* Ni3Au3Ag2 [Fmm2, orthorhombic]: HISS (remark: doubtful: the cell isn't fully relaxed) conventional cell volume 505.4 Å³, number of atoms in the cell 32
* fergusonite LaNbO4 [C2/c]: DFT (PBEsol) conventional cell volume (Z = 4) 325.1 Å³
* Ga3P2As [Cc]: DFT (PBEsol) conventional cell volume 501.4 Å³, number of formula units Z 4, volume per atom 20.89 Å³
* Lu5In [P4/mmm, tetragonal]: SevenNet-0 (machine-learned potential) conventional cell volume (Z = 1) 169.6 Å³, volume per atom 28.26 Å³
* BaCaOSe [P63mc, hexagonal]: BEEF-vdW conventional cell volume (8 atoms) 228.5 Å³
* Li4SnO4 [Cmcm, orthorhombic]: rigid-ion Morse (force field) conventional cell volume (Z = 4) 379.5 Å³, volume per atom 10.54 Å³
* Nd2Zr3N3 [P21/c, monoclinic]: r2SCAN meta-GGA conventional cell volume (Z = 8) 1112 Å³, volume per atom 17.38 Å³
* Ti2HfRh3 [P4/mmm]: HSEsol conventional cell volume (Z = 1) 90.48 Å³
* La6Ni2Pd [Immm, orthorhombic]: r2SCAN meta-GGA conventional cell volume 1008 Å³, number of formula units Z 4
* LaSm3Fe4O12 [Pm, monoclinic]: r2SCAN+U conventional cell volume (20 atoms) 236.6 Å³
* Ge5Te2I2 [P-3m1, trigonal]: r2SCAN+rVV10 conventional cell volume (Z = 1) 274.9 Å³
* wurtzite cadmium sulfide: PBE+D3 conventional cell volume (4 atoms) 100.2 Å³
* BaMgZnSe3 [Cmcm, orthorhombic]: r2SCAN+rVV10 conventional cell volume (Z = 4) 594.7 Å³, volume per atom 24.78 Å³
* ZrTi2 [P-6m2, hexagonal]: EAM (force field) conventional cell volume (Z = 1) 59.11 Å³
* olivine-type LiYGeO4: HSE06 hybrid DFT conventional cell volume (Z = 4) 356.4 Å³, volume per atom 12.73 Å³
* Mn4Rh3Pt [R-3m, rhombohedral]: r2SCAN meta-GGA conventional cell volume (hexagonal axes) 342.7 Å³, number of formula units Z 3, volume per atom 14.28 Å³
* In2SeS [R3m, rhombohedral]: MACE-MPA-0+D3(BJ) (machine-learned potential) conventional cell volume (hexagonal axes) 344.6 Å³, number of formula units Z 3
* Na3AsS4 (sodium thioarsenate) [Pmn21, orthorhombic]: DFT (PBEsol) conventional cell volume (Z = 2) 376.2 Å³
* SrAgCrTe3 [P21/m, monoclinic]: r2SCAN meta-GGA conventional cell volume (Z = 2) 335.7 Å³, volume per atom 27.97 Å³
* CaAuO2 [Cmce, orthorhombic]: r2SCAN meta-GGA conventional cell volume (32 atoms) 451.5 Å³
* ZrSnO4 [I41md, tetragonal]: MS1 conventional cell volume (Z = 4) 303.6 Å³
* PbSnSSe [R3m, rhombohedral]: LAK (remark: doubtful: it relaxed to a cell whose proportions differ from the given one's by over 8%) conventional cell volume (hexagonal axes) 367.2 Å³, number of atoms in the cell 12
* BaIrF [R-3m]: r2SCAN+rVV10 conventional cell volume (hexagonal axes, Z = 6) 405.0 Å³, volume per atom 22.50 Å³
* Al2NP [P3m1]: PET-OMAD-S (machine-learned potential) conventional cell volume 178.7 Å³, number of atoms in the cell 12, volume per atom 14.89 Å³
* MnTi2S6 [C2/m, monoclinic]: r2SCAN meta-GGA conventional cell volume (Z = 2) 367.7 Å³
* CdSnPAs [I212121, orthorhombic]: DFT (PBEsol) conventional cell volume 424.4 Å³, number of atoms in the cell 16, volume per atom 26.53 Å³
* Zr3Sn3Ta2N2 [Fmmm]: DFT (PBEsol) conventional cell volume 718.3 Å³, number of formula units Z 4
* Au2ZnIn3 [Pn-3m]: rSCAN conventional cell volume 268.0 Å³, number of atoms in the cell 12
* K2TlTaSe4 [I-42m, tetragonal]: HSE06 hybrid DFT conventional cell volume 527.3 Å³, number of atoms in the cell 16, volume per atom 32.95 Å³
* TlTaS2 [P63/mmc, hexagonal]: rev-vdW-DF2 conventional cell volume (8 atoms) 165.7 Å³, volume per atom 20.71 Å³
* Nb8Mn [I4/mmm]: DFT (PBEsol) conventional cell volume (Z = 2) 300.3 Å³
* Na2SrCu2As2 [P63/mmc, hexagonal]: r2SCAN meta-GGA conventional cell volume 291.2 Å³, number of formula units Z 2